According to SG4, MgPd₅AlGa in Fmm2 has a cell volume V (Z = 4) of 465.3 Å³ and a volume per atom of 14.54 Å³.
According to GAM, Hg₃ZnSeTe₃ in Pmm2 has a cell volume V of 285.6 Å³ and a number of formula units Z of 1.
According to r2SCAN+D3(BJ), SiO₂ in I4̄2d has a cell volume V (12 atoms) of 173.6 Å³ and a volume per atom of 14.47 Å³.
According to HSE06, PbBiO₂I in Cmcm has a cell volume V (20 atoms) of 456.6 Å³ and a volume per atom of 22.83 Å³.